Calculated properties

magnesium zirconium trioxide (MgZrO3) (space group R-3) by PET-OMat-S (machine-learned potential) => conventional cell volume (hexagonal axes, 30 atoms) 356.6 Å³
Ag2BaMgP2O8 (space group P-3m1) by SevenNet-0+D3(BJ) (machine-learned potential) => conventional cell volume (14 atoms) 177.3 Å³
RuPdSi2 (space group Fm-3m) by HSE => conventional cell volume (16 atoms) 209.4 Å³
SmAl3Br12 (space group P3121) by r2SCAN+rVV10 => conventional cell volume 1660 Å³, number of formula units Z 3, volume per atom 34.58 Å³